Calculated properties

orthorhombic LiCu2VO4 (space group Pmn21) by hybrid DFT (HSE06) => cell volume 182.9 Å³, number of atoms in the cell 16
monoclinic Mg2Ru3O8 (space group C2/m) by DFT (PBEsol) => cell volume V 278.9 Å³, number of atoms in the cell 26, volume per atom 10.73 Å³
Mg5ZnO6 (space group P-6m2) by PET-OMat-S (machine-learned potential) => cell volume V (12 atoms) 137.5 Å³, volume per atom 11.46 Å³
Sr2TiPtO6 (space group I4/m) by DFT (PBEsol) => conventional cell volume 238.6 Å³, number of atoms in the cell 20
trigonal Hf2Ti2CN3 (space group P3m1) by SevenNet-l3i5 (machine-learned potential) => unit cell volume 88.18 Å³, number of formula units Z 1
cubic Ac(HF2)3 (space group Pm-3) by hybrid DFT (HSE06) => volume of the unit cell (10 atoms) 106.7 Å³
15R-Al4SiO2N4 by DFT (r2SCAN) => volume of the conventional unit cell (hexagonal axes) 316.5 Å³, number of formula units Z 3, volume per atom 9.590 Å³
tetragonal Na2SnF6 (sodium hexafluorostannate) (space group P42/mnm) by r2SCAN0 => unit cell volume 251.8 Å³, number of formula units Z 2
trigonal NaLi2AcP2 (space group P-3m1) by DFT (PBEsol) => unit cell volume (Z = 1) 118.5 Å³
orthorhombic Y5ScGa2O2 (space group Amm2) by MACE-MPA-0 (machine-learned potential) => conventional cell volume (20 atoms) 409.8 Å³, volume per atom 20.49 Å³
orthorhombic CuAlSeTe (space group I212121) by DFT (PBEsol) => unit cell volume 384.9 Å³, number of formula units Z 4
monoclinic MnPtO4 (space group P21/c) by r2SCAN+U => conventional cell volume 257.0 Å³, number of formula units Z 4, volume per atom 10.71 Å³
orthorhombic BaHfAu2Ga2 (space group Amm2) by hybrid DFT (HSE06) => cell volume (12 atoms) 276.0 Å³, volume per atom 23.00 Å³
hexagonal Na2AgAuTe2 (space group P-6m2) by PET-OMat-S (machine-learned potential) => conventional cell volume 165.6 Å³, number of atoms in the cell 6, volume per atom 27.60 Å³
tetragonal MgHfAs2 (space group I-42d) by DFT (PBE) => unit-cell volume (16 atoms) 447.3 Å³, volume per atom 27.95 Å³
monoclinic Ca2Mg10AlIn2Ga (space group C2) by DFT (r2SCAN) => volume of the unit cell 750.1 Å³, number of formula units Z 2, volume per atom 23.44 Å³